First-principles data

With r2SCAN, we obtain for NbNiPdTa in P4mm, tetragonal a colour CIELAB (L*) of 82, a colour CIELAB (a*) of -4, a colour CIELAB (b*) of 0.00 and a colour CIELAB (C*) of 4. Calculations on amorphous Zn-Ga-O (cation ratio Zn:Ga = 63:37) with r²SCAN+rVV10 (remark: a learned potential made the glass) yield a harmonic heat capacity (100 K) of 0.230 J/(g K), a harmonic heat capacity (150 K) of 0.326 J/(g K), a harmonic heat capacity (200 K) of 0.399 J/(g K), a harmonic heat capacity (250 K) of 0.454 J/(g K), a harmonic heat capacity (300 K) of 0.494 J/(g K) and a harmonic heat capacity (400 K) of 0.544 J/(g K).